Computed values

[r2SCAN] TiMnCo2Ir2In2 (space group P-4m2): states at Fermi level with spin-orbit coupling = 0.33 per eV per atom
[r2SCAN] Ta₄MnSi₃ (space group No. 140): states at Fermi level with spin-orbit coupling = 0.30 per eV per atom, cohesive energy with spin-orbit coupling = 6.49 eV/atom